When Fe3Pd5Al (C2) (double counting: fixed, kelvin: 600) is calculated with r2SCAN+DMFT at 600 K with a fixed double counting, paramagnetic, the Eg (DMFT, paramagnetic) is 0.0 eV, the largest long-lived local moment along one axis in paramagnetic DMFT is 2.74 μ_B and the largest single-axis instantaneous local moment from dynamical mean-field theory is 2.90 μ_B. We ran r2SCAN meta-GGA on Nb₂Zr₅ (I4/mmm, no. 139) and found that its cell volume per atom is 22 Å3/atom. We ran r2SCAN+rVV10 on C₄H₁₄Na₂O₉S₄ (Pc, no. 7) and found that its distance between the nearest hydrogen and oxygen atoms is 0.97 Å, its distance between the nearest hydrogen and carbon atoms is 1.09 Å, its distance between the nearest oxygen and sulfur atoms is 1.46 Å, its distance between the nearest carbon and sulfur atoms is 1.78 Å and its distance between the nearest sodium and oxygen atoms is 2.29 Å. When InAgGeS₄ (I4̄, no. 82) is calculated with HSE06 hybrid DFT, the calculated Eg^dir is 2.83 eV.